Computed values

Fm-3m LaS(100) on Im-3m W(100), fit 2
functional: r2SCAN+rVV10
work of separation (WoS): 2.22 J m⁻²
shortest distance across the interface: 2.47 Å
ΔΦ (film relative to the substrate): -2.42 eV

Fm-3m LaTe(100)/C2/c CaAl$_{4}$O$_{7}$(100)
functional: r2SCAN+rVV10
remark: this method failed a lab check: work of separation
work of separation (WoS): 0.64 J m⁻²

I4/mcm Mo$_{2}$B(001)/I-42m Cu$_{2}$HgGeS$_{4}$(001)
functional: r2SCAN+rVV10
remark: this method failed a lab check: work of separation
work of separation (WoS): 3.06 J m⁻²

P2/c YTaO4(001) on I-42d CuBSe2(101)
functional: r2SCAN+rVV10
work of separation (WoS): 0.81 J m⁻²
shortest distance across the interface: 1.39 Å
interface dipole: -0.90 eV

Fm-3m Li$_{2}$S(110)/Fd-3m Ge(110), coincidence cell 2
functional: r2SCAN+rVV10
work of separation (WoS): 1.07 J m⁻²
shortest distance across the interface: 2.49 Å
interface dipole: -1.78 eV

Mo(110) on HfC(001) (rock salt structure)
functional: r2SCAN+rVV10
interfacial cleavage energy: 3.44 J m⁻²
adhesion work (no more than twice the surface energy of the metal): 3.44 J m⁻²
Young contact angle θ$_{Y}$: 88.8 °
interface spacing: 1.77 Å

R-3m Bi$_{2}$Se$_{3}$(0001)/I-42m Cu$_{2}$CdGeTe$_{4}$(110)
functional: r2SCAN+rVV10
work of separation (WoS): 0.28 J m⁻²
shortest distance across the interface: 2.38 Å

I4$_{1}$/amd YPO$_{4}$(100)/F-43m HfPdSn(110)
functional: r2SCAN+rVV10
work of separation (WoS): 1.83 J m⁻²
shortest distance across the interface: 2.06 Å
interface dipole: -0.53 eV